DFT results

| formula | symmetry | method | formation energy [eV per atom] |
|---|---|---|---|
| orthorhombic Ge1 N1 O2 Y1 | #74 | r2SCAN | -2.0 |